Crystal, Space group, Functional, Remark, E_form [eV/atom]
Ca₂ZrTiO₆, "P2₁/c, #14", r2SCAN, -, -3.52
Cs₂Np₂VSe₆, "C2/m, #12", r²SCAN+rVV10, -, -1.53
Mn₂AlPd₉, "P3̄m1, #164", PBEsol, -, -0.33
MgZr4Zn, P4/mmm, r2SCAN, -, -0.09
MgMo2O4, P2/m, r²SCAN+U, -, -2.10
Sr₂Zn₃In₆, "P6̄2m, #189", r2SCAN, -, -0.35
Rb5InPb8, R-3m, r2SCAN, -, -0.32
Zr₃PtS₈, "P3̄m1, #164", LDA, doubtful: it includes the strain energy of another functional's geometry, -1.40
Cs₂LiAgSe₂, "Ibam, #72", r²SCAN+rVV10, -, -1.10
MgNi₂IrO₆, "R3, #146", r²SCAN+U, -, -1.43
TiNb7N12, Pmm2, r2SCAN, -, -1.13
SrMg₄Ge₃, "P4/mmm, #123", HSE06, doubtful: it includes the strain energy of another functional's geometry, -0.43
ScZr₂Rh₄Zn, "R3̄m, #166", r2SCAN, -, -0.90
ScRhPt₆, "P4/mmm, #123", r2SCAN, -, -0.53
Li5Co2MnO8, P1, r²SCAN+U, -, -1.87
Nb₄Rh₅In, "P4/mmm, #123", r2SCAN, -, -0.46